Computed values

Compound	Symmetry	Theory	Result	lab value
Al2Ag4La	I4/mmm	r2SCAN	hull distance 44 meV per atom; cohesive energy 3.49 eV/atom; DOS(EF) 0.40 per eV per atom; band-structure Sommerfeld coefficient γ_band 6.58 mJ/(mol K²); density 7.68 g/cm3	-
copper germanium telluride (Cu2GeTe3)	Fdd2	r2SCAN+rVV10	hull distance 19 meV per atom; cohesive energy 3.40 eV/atom; DOS(EF) 0.07 per eV per atom; band-structure Sommerfeld coefficient γ_band 1.02 mJ/(mol K²); density 6.11 g/cm3; energy of formation including the spin-orbit interaction -0.088 eV/atom	Cu2GeTe3 (phase not stated): density 5.92 g/cm³, formation enthalpy -92 kJ/mol (298 K, EMF)